Q: What does r²SCAN give for Ga₄SnO₈ (C2/m, monoclinic)?
A: The G-modulus is 72.5 GPa, the Young's modulus is 190 GPa, the ν is 0.31, the mass per unit volume is 5.81 g/cm3, the bulk modulus (K) is 157 GPa and the elastic anisotropy index Aᵁ is 0.84.

Task: estimate the r2SCAN+U result for VO2 (Pnma) (at 300 K).
Answer: frequency below which phonons contribute 50% of κL in 100 nm grains 106 cm-1 and frequency below which phonons contribute 90% of κL in 100 nm grains 331 cm-1

Q: What does r2SCAN+U give for ZnCo3O7 (R-3)?
A: The largest on-site spin moment (sphere-integrated) is 0.93 μ_B.

Task: estimate the r²SCAN result for the N 1s core level of Ti2ON (P4/mmm) (reference: TiN, in space group 225).
Answer: electron binding energy with the Fermi level taken as zero 397.37 eV, XPS binding energy shift 0.20 eV, initial-state component of the XPS chemical shift 0.21 eV and relaxation contribution to the binding energy shift -0.01 eV

Task: estimate the r²SCAN result for NbMoB (Cmcm).
Answer: bulk modulus K 269 GPa

Task: estimate the r²SCAN result for Co3Si (P63/mmc) (-1.2% uniaxial strain along [0001]) (remark: without LO-TO splitting).
Answer: top zone-centre optical mode 391 cm-1

Q: What does r²SCAN give for a random alloy of CuGa0.75B0.25S2 (I-42d)?
A: The E_f is -0.62 eV atom⁻¹.

Task: estimate the HSE06 + spin-orbit coupling result for Cu₂GeS₃ (Imm2, orthorhombic).
Answer: me* 0.32 m_0

Q: What does r2SCAN+U give for NaBaVF6 (P312)?
A: The magnetic moment is 0.22 μ_B/atom.

Q: What does r2SCAN+rVV10 give for the neutral barium vacancy in BaTaSe₃ (P6₃/mmc, hexagonal) (Ba-rich)?
A: The E_f is 4.30 eV.

Q: What does r2SCAN+rVV10 and r2SCAN give for In₂AsP (I4̄2d, tetragonal)?
A: The maximum e33 over all directions is 0.02 C/m², the maximum longitudinal piezoelectric strain coefficient is 0.2 pC/N, the largest shear piezoelectric strain coefficient is 0.5 pC/N, the magnitude of dh is 0.0 pC/N, the piezoelectric voltage constant g33 maximized over crystal orientation is 2.0 mV m/N and the max. coupling kt² is 0.0 %.

Q: What does rVV10 give for a sheet of ZrPt₄S₅Se₅ (Cm, monoclinic) (1 layer)?
A: The cleavage energy is 0.44 J/m^2.

Task: estimate the r2SCAN+rVV10 result for CuAu-ordered CuInTe₂ (at 300 K).
Answer: median mean free path (MFP) of heat-conducting phonons 92 nm, median group velocity of heat-carrying phonons 1.8 km s⁻¹ and median relaxation time of heat-carrying phonons 53 ps

Q: What does r2SCAN with HSE06 band edges give for the Si (100)/Bi interface?
A: The n-type barrier height is 0.581 eV and the p-type barrier height is 0.538 eV.

Q: What does r2SCAN with HSE06 band edges give for hydrogen at an interstitial site in orthorhombic Zr₂WO₄(PO₄)₂?
A: The no. of unpaired e⁻ (charge +1) is 0.00, the no. of unpaired e⁻ (charge 0) is 1 and the no. of unpaired e⁻ (charge -1) is 0.00.

Task: estimate the r2SCAN+rVV10 result for MgIn₁₂Bi₆ (R3̄m, rhombohedral).
Answer: nearest-neighbour In–In distance 3.00 Å and closest Mg–Bi contact distance 3.08 Å

Q: What does HSE give for gold at an interstitial site in Ta₂₈.₅₇O₇₁.₄₃ glass (at.%) (mean over sites) (remark: this method missed its lab check; a learned potential made the glass; often inside a band)?
A: The ε_vert(+2→+3) − E_VBM is 0.09 eV and the vertical trap depth below the conduction band edge for q = +2 → +3 is 4.79 eV.

Q: What does PET-OMat-S (machine-learned potential) give for CuInSeS (P1, triclinic) (P1 order with 58% unlike pairs)?
A: The E_f is -0.44 eV atom⁻¹.

Task: estimate the r2SCAN+rVV10 with HSE06 band edges result for R-3m Sr3V2O8(0001) on Fddd RuAl2(001).
Answer: valence-band edge of Sr₃V₂O₈ above that of RuAl₂ -4.53 eV and conduction-band edge of Sr₃V₂O₈ above that of RuAl₂ 0.11 eV

Q: What does r²SCAN give for Co₂CrIn Heusler alloy?
A: The interband contribution to ε2 at 3 eV is 21 and the interband contribution to ε2 at 5 eV is 6.5.

Task: estimate the r²SCAN result for Ca₂CuIn₆Sn₂ (P4/mmm, tetragonal).
Answer: interband contribution to ε2 at 0.5 eV 116, interband contribution to ε2 at 0.75 eV 73, interband contribution to ε2 at 1 eV 57, interband contribution to ε2 at 1.25 eV 39, interband contribution to ε2 at 1.5 eV 31 and interband contribution to ε2 at 2 eV 23

Task: estimate the r2SCAN + spin-orbit coupling result for holes in Sr₂MgAsP (Cmc2₁, orthorhombic).
Answer: S (900 K, doping 1e+18 cm⁻³) 658 uV/K, S (900 K, doping 1e+19 cm⁻³) 461 uV/K, S (900 K, doping 1e+20 cm⁻³) 271 uV/K and S (900 K, doping 1e+21 cm⁻³) 120 uV/K

Q: What does GGA-PBEsol give for Ag₅Sn (P6̄2m, hexagonal) (-2% biaxial strain in the (0001) plane)?
A: The DOS within ~0.2 eV of EF is 0.294 states/eV per atom and the average in-plane stress (σxx + σyy)/2 (tensile > 0) is -4.568 GPa.

Task: estimate the r²SCAN result for CaZr(PO₄)₂ (Pnma, orthorhombic).
Answer: me* 11.00 m_0